Calculated properties

1. zinc-blende ZnSe (F-43m), Cl on Se's site next to N on Se's site: DFT-r2SCAN lowest energy found relative to the nearest pair (charge 0, 5.67 Å apart) 0.16 eV
2. diamond cubic Si (Fd-3m), Al on Si's site next to N on Si's site: DFT-r2SCAN lowest energy found relative to the nearest pair (charge 0, 3.85 Å apart) 1.17 eV, lowest energy found relative to the nearest pair (charge 0, 4.52 Å apart) 1.37 eV, lowest energy found relative to the nearest pair (charge 0, 5.45 Å apart) 1.37 eV
3. wurtzite gallium nitride, scandium–beryllium complex (Sc<sub>Ga</sub>–Be<sub>Ga</sub>): DFT-r2SCAN lowest energy found relative to the nearest pair (charge -1, 4.5 Å apart) 0.05 eV
4. baddeleyite-type hafnia, lanthanum–carbon complex (La<sub>Hf</sub>–C<sub>O</sub>): DFT-r2SCAN lowest energy found relative to the nearest pair (charge -3, 3.84 Å apart) -0.67 eV, lowest energy found relative to the nearest pair (charge -3, 4.02 Å apart) -0.48 eV, lowest energy found relative to the nearest pair (charge -3, 4.24 Å apart) -0.43 eV, lowest energy found relative to the nearest pair (charge -3, 4.36 Å apart) -0.48 eV, lowest energy found relative to the nearest pair (charge -3, 4.45 Å apart) -0.40 eV, lowest energy found relative to the nearest pair (charge -3, 4.49 Å apart) -0.24 eV
5. cubic indium phosphide (No. 216), vacancy–nitrogen complex (V<sub>In</sub>–N<sub>P</sub>): DFT-r2SCAN (remark: N_P–v_In can rearrange into a lower defect) lowest energy found relative to the nearest pair (charge -3, 4.9 Å apart) 0.21 eV
6. sphalerite-type cadmium telluride, phosphorus–gallium complex (P<sub>Te</sub>–Ga<sub>Cd</sub>): DFT-r2SCAN lowest energy found relative to the nearest pair (charge 0, 5.44 Å apart) 0.33 eV
7. alpha-germanium, phosphorus–arsenic complex (P<sub>Ge</sub>–As<sub>Ge</sub>): DFT-r2SCAN lowest energy found relative to the nearest pair (charge +2, 4.01 Å apart) -0.36 eV, lowest energy found relative to the nearest pair (charge +2, 4.71 Å apart) -0.41 eV, lowest energy found relative to the nearest pair (charge +2, 5.68 Å apart) -0.43 eV